DFT results

Formula & Space group & Theory & Spectral weight on magnetic ions normalised to the total at the poorer edge of the DMFT energy gap, assigned 0 if there is no gap or a broad band sets it [%] \\
\hline
nickelskutterudite (NiAs₃) & Im3̄, cubic & PBEsol+DMFT at 600 K with a fixed double counting & 0.00 \\